BaGa3Al [I4mm] by r²SCAN -> unit cell volume 226.8 Å³, number of atoms in the cell 10, volume per atom 22.68 Å³
CeTh3N4 [Cmmm] by r²SCAN -> volume of the unit cell (Z = 2) 274.4 Å³
MnCoGe [Pnma] by GGA-PBEsol -> conventional cell volume (Z = 4) 148.3 Å³, volume per atom 12.36 Å³
Bi2AsS [R-3m] by DFT-LDA -> unit cell volume (hexagonal axes, 12 atoms) 301.9 Å³, volume per atom 25.16 Å³
CuCd2GaSe4 [I-4] by HSE -> cell volume 405.8 Å³, number of atoms in the cell 16, volume per atom 25.36 Å³
TiSnS4 [Imma] by GGA-PBE -> conventional cell volume 537.8 Å³, number of formula units Z 4
LuYO3 [P3m1] by GGA-PBE -> unit cell volume 66.90 Å³, number of atoms in the cell 5
ilmenite-type TiSnO3 by r²SCAN+rVV10 -> conventional cell volume (hexagonal axes, 30 atoms) 456.6 Å³